DFT results

Compound  Space group  Case  Theory  Remark  Result
ordered HfGa0.75Al0.25  Pmm2  -  r2SCAN  -  5d-projected local density of states at the Fermi level per eV per hafnium atom 0.80; 4s-projected local density of states at the Fermi level per eV per gallium atom 0.004; 4p-projected local density of states at the Fermi level per eV per gallium atom 0.12; 3p-projected local density of states at the Fermi level per eV per aluminum atom 0.15
LiAl2AsSe2  I-4m2  bands: hse06, direction: fastest, kelvin: 300, field: 100, length: 50  ensemble Monte Carlo (on r²SCAN's valleys corrected by HSE06)  -  MC-simulated electron mobility μn along the applied field 450 cm² V⁻¹ s⁻¹
U3Sb4  I-43d  -  r²SCAN+rVV10  has imaginary modes; without LO-TO splitting  ω_max(Γ) 148 cm-1
TeSe2  C2  at 600 K  r²SCAN+rVV10  -  third- to second-order force ratio F3/F2 in percent at classical thermal displacements 29; % of heat-carrying phonon scattering from 4ph processes 14; percentage contribution of tunneling to thermal conductivity 7
Ba2ZnSn  Fm-3m  -  r2SCAN  -  solar absorptance of an opaque sample 41 %; VLT (10 nm film) 22 %; mean interband ε″ (800–2500 nm) 40
LiHC2O2  P-1  valence-band holes  r²SCAN with spin–orbit coupling  -  maximum power factor divided by relaxation time at 300 K 18 ×10¹⁰ W/(m K² s); maximum power factor divided by relaxation time at 600 K 24 ×10¹⁰ W/(m K² s); maximum power factor divided by relaxation time at 900 K 25 ×10¹⁰ W/(m K² s)
Pu2Rh3Si  R-3m  -  r2SCAN  -  magnetic moment 0.00 μB per atom
La4IrPt3  Pmm2  -  r2SCAN  -  number of electrons in occupied 5d states per La atom 2.1; DOS-weighted average of E − EF over occupied La 5d states -2.74 eV; number of electrons in occupied 4f states per La atom 0.2; DOS-weighted average of E − EF over occupied La 4f states -2.35 eV; number of electrons in occupied 5d states per Ir atom 8.1; DOS-weighted average of E − EF over occupied Ir 5d states -2.20 eV
Rb2LiCdF6  Fm-3m  -  r2SCAN  -  lattice constant a 8.395 Å; ρ_calc 4.538 g/cc; average nearest-neighbor distance ⟨dNN⟩ 2.241 Å; shortest Rb–X distance (X in the first shell) 2.969 Å; longest Rb–neighbour distance in the first coordination sphere 2.969 Å
EuNiIn2  Cmcm  -  r2SCAN  -  bulk modulus B 60 GPa
Na2Au2Si  C2/c  -  r2SCAN  -  ⟨V_Bader⟩(Na) 9.8 Å3; ⟨V_Bader⟩(Au) 32.0 Å3; ⟨V_Bader⟩(Si) 23.3 Å3
Mn2Hf2ZrS8  C2  -  PBEsol  -  highest spin moment of any atom 3.963 μB; mixing energy relative to Mn2Zr3S8 and Mn2Hf3S8 in the C2/m structure -0.419 meV/atom
NiPt2Au9  C2/m  +3% biaxial strain in the (001) plane, other dimensions held  EAM (force field)  -  strain energy Es 30.51 meV/atom; average in-plane stress (tensile positive) 9.124 GPa
tetragonal BaO2  I4/mmm  -  r2SCAN  -  highest zone-center phonon frequency of the computed cell 912.9 cm-1
NaYO2  C2/c  -  r2SCAN  -  energy spacing of the two uppermost valence bands 0.00 eV
copper (111)/Zr-terminated orthorhombic perovskite-structured calcium zirconate (010)  -  -  r²SCAN+rVV10  -  separation between the metal and substrate slabs 2.00 Å
CsNp2F8  C2/m  -  r²SCAN+U  -  electric field gradient Vzz at Cs 1.65 ×10²¹ V/m²; Cs-site field-gradient asymmetry parameter 0.75; Cs quadrupolar coupling constant CQ (absolute value) 0.137 MHz; highest Cs NQR frequency 0.028 MHz
Ta4N5  I4/m  -  r2SCAN  -  average linear thermal expansion coefficient at 300 K 5.5 ppm/°C; average linear CTE (300–1000 K) 6.6 ppm/°C; coefficient of thermal expansion at 300 K in the full quasiharmonic approximation 5.7 ppm/°C; mode-averaged Grüneisen parameter ⟨γ⟩ at T = 300 K 1.80; rate of pressure rise with temperature at constant volume at 300 K 5.0 MPa/K; relative volume increase due to zero-point motion 0.54 % of volume
Hg4SiO4  P-1  -  r²SCAN+rVV10  -  calculated band-gap energy 1.15 eV
LaAs2  P2_1/c  nitrogen at the arsenic position, site 4e at 0.46 0.15 0.67, in the growth that favours it most  r²SCAN+rVV10 with HSE06 band edges  -  defect formation energy at the valence band maximum (q = 0) 2.54 eV; defect formation energy at the valence band maximum (q = -2) 3.37 eV
TlIn5S6  P2_1/m  -  HSE06  -  minimum direct CB1–CB2 splitting near the CBM (HSE06, up to 5 eV) 0.26 eV
Sc5SbSe4  Immm  -  r2SCAN  -  real part ε1 of the complex permittivity for 633 nm light 0.54; absorptive part ε2 of the complex permittivity for 633 nm light 4.0
GaAl2P3  P3m1  -0.8% uniaxial strain along [0001]  MACE-MPA-0 (machine-learned potential)  -  lowest Γ-point phonon frequency excluding acoustic modes (imaginary reported as negative) 81.69 cm-1
Rb3Sb2Br9  P-3m1  mobile electrons  HSE06 with spin–orbit coupling  -  900 K Seebeck coefficient when doped to 1e+18 carriers per cubic centimeter -668 μV/K; 900 K Seebeck coefficient when doped to 1e+19 carriers per cubic centimeter -470 μV/K; 900 K Seebeck coefficient when doped to 1e+20 carriers per cubic centimeter -272 μV/K; 900 K Seebeck coefficient when doped to 1e+21 carriers per cubic centimeter -78 μV/K
CuZn2AlTe4  I-42m  at 600 K  r²SCAN+rVV10  -  50% thermal conductivity accumulation frequency 32 cm-1; 90% thermal conductivity accumulation frequency 73 cm-1
ErCoGa5  P4/mmm  (101) surface, outermost layer Ga, subsurface Ga and CoGa  r2SCAN  -  work function 4.55 eV
La2CuGeAl6  P4mm  -  LAK  -  formation enthalpy -0.45 eV atom⁻¹
GdTmAg2Te4  Cmm2  -  r²SCAN+rVV10  -  average volume per atom 29.1 A^3/atom
Mg6Si2N  Fm-3m  -  r2SCAN  -  superconducting energy gap 0.14 meV; relative variation of the superconducting energy gap Δ 44 %; London length λL 70 nm; coherence length 450 nm; renormalized Sommerfeld coefficient γ0(1 + λep) 11 mJ/(K² mol of formula units); DOS at EF summed over both spin channels 0.36 per eV per atom
HfTiIr4Zn2  P4/mmm  Zr substituting for Ti, 1 in 4  PET-OMat-S (machine-learned potential)  -  substitution energy 0.18 eV
Ba2LaIrO6  P4_2/m  -  r2SCAN  -  absolute value of the spin moment μS at the Ir site (SOC included) 0.72 μB; absolute value of the spin moment μS at the O site (SOC included) 0.08 μB
Mg2WO5  P-1  no spin  r²SCAN+U  -  formation enthalpy -2.67 eV atom⁻¹